Simulation summary

With r²SCAN, we obtain for MoSi2-type Ti2Pd (I4/mmm) (-0.75% uniaxial strain along [100]) a density of states N(E) averaged over approximately EF ± 0.2 eV of 0.589 states/eV per atom, a mean Fermi velocity ⟨vF⟩ of 4.403 10⁵ m/s, an E(ε) − E(0) of 0.471 meV per atom and an axial stress under uniaxial loading (tensile positive) of -1.193 GPa.
With r2SCAN+rVV10, we obtain for BaLa4Te5 (C2/m) a reflectance dip wavelength of 510 nm and a reflectivity at the dip of 10 %.